{"compound": "fcc metallic silver", "method": "PBEsol", "conventional cell volume [Å³]": 67.17, "number of atoms in the cell": 4, "volume per atom [Å³]": 16.79}
{"compound": "In2Al2PAs3", "space_group": "P-4m2, no. 115", "method": "HSE12", "conventional cell volume [Å³]": 198.1, "number of formula units Z": 1}
{"compound": "Sr3BeN2O", "space_group": "P4/mmm, no. 123", "method": "MACE-MPA-0 (machine-learned potential)", "conventional cell volume (Z = 1) [Å³]": 121.2}
{"compound": "ZrSi6C3Ge4", "space_group": "Cm, no. 8", "method": "PBEsol", "conventional cell volume [Å³]": 422.8, "number of atoms in the cell": 28}